Computed values

Calculations on V4GaC3 [P63/mmc] with r²SCAN yield a magnetic moment of 0.00 μB per formula unit.
Calculations on DyHO [I4/mmm] with r²SCAN (remark: 4f moments left out) yield a magnetic moment of 0.00 μB per formula unit.